Calculated properties

Formula	Symmetry	Functional	Remark	Result
cubic Ti$_6$Fe$_7$Al$_{17}$	Fm$\bar{3}$m, no. 225	r2SCAN	-	cell volume 1697 Å³; number of atoms in the cell 120; volume per atom 14.14 Å³
cubic MnAcO$_3$	Pm$\bar{3}$m, no. 221	r2SCAN	-	conventional cell volume (Z = 1) 62.20 Å³
ABW-type RbAlSiO$_4$	-	r²SCAN+rVV10	-	volume of the unit cell (Z = 4) 421.4 Å³
orthorhombic LaRu$_2$B$_2$	Fddd, no. 70	revTPSS	-	volume of the unit cell 595.6 Å³; number of formula units Z 8
cubic Ba$_2$BiTaO$_6$	Fm$\bar{3}$m, no. 225	r2SCAN	-	volume of the unit cell 637.2 Å³; number of formula units Z 4; volume per atom 15.93 Å³
orthorhombic Ir$_2$SnSb	Pmc2$_1$, no. 26	r²SCAN+rVV10	-	volume of the conventional unit cell 150.2 Å³; number of atoms in the cell 8
rhombohedral AlBNAs	R3m, no. 160	r2SCAN	-	unit cell volume (hexagonal axes) 148.6 Å³; number of formula units Z 3
cubic inverse perovskite Ba$_3$SnN	-	optB88-vdW	-	conventional cell volume (5 atoms) 172.0 Å³
monoclinic Ag$_2$Si$_2$O$_5$	Pc, no. 7	r2SCAN	-	unit cell volume (18 atoms) 253.8 Å³
trigonal Al$_3$NP$_2$	P3m1, no. 156	PBEsol	-	unit-cell volume 101.0 Å³; number of atoms in the cell 6; volume per atom 16.84 Å³
VWP2	P-3m1	r2SCAN	-	cell volume 55.20 Å³; number of atoms in the cell 4
HfGaZn	Imma	PET-OMat-S (machine-learned potential)	-	cell volume (12 atoms) 200.2 Å³; volume per atom 16.68 Å³
trigonal TaSn$_4$S$_6$Se$_4$	P3m1, no. 156	optB88-vdW	-	conventional cell volume 364.7 Å³; number of atoms in the cell 15
trigonal SiSe$_2$ (silicon(IV) selenide)	P3$_2$21, no. 154	LDA	-	unit cell volume 214.2 Å³; number of atoms in the cell 9; volume per atom 23.80 Å³
orthorhombic Y$_3$Ag$_2$AuMg$_3$	Amm2, no. 38	r2SCAN	-	unit-cell volume (18 atoms) 415.9 Å³
tetragonal CuTi$_2$Sb$_3$	P$\bar{4}$m2, no. 115	r²SCAN+SOC	-	unit-cell volume (Z = 1) 118.4 Å³
rhombohedral BaAu$_2$Ni	R$\bar{3}$m, no. 166	HSE06	-	unit cell volume (hexagonal axes, 12 atoms) 292.3 Å³
triclinic Ag$_6$Cd$_2$HgSn$_3$S$_6$Se$_6$	P1, no. 1	r2SCAN	-	volume of the conventional unit cell (Z = 1) 631.2 Å³
orthorhombic LaVO$_2$N	P2$_1$2$_1$2$_1$, no. 19	r2SCAN	-	volume of the unit cell 238.0 Å³; number of formula units Z 4
PuSi	F-43m	r2SCAN	not the ground state	unit cell volume 266.7 Å³; number of formula units Z 4
rhombohedral AgLi$_4$NBr$_2$	R$\bar{3}$m, no. 166	MACE-MPA-0 (machine-learned potential)	-	unit-cell volume (hexagonal axes) 403.6 Å³; number of atoms in the cell 24
β-Ti3Au	Pm-3n	BEEF-vdW	-	unit cell volume 134.1 Å³; number of atoms in the cell 8
hexagonal mercury oxide	-	LDA	-	volume of the conventional unit cell (Z = 3) 92.28 Å³
tetragonal Y$_2$Cu	I4/mmm, no. 139	r2SCAN	-	volume of the conventional unit cell (6 atoms) 152.6 Å³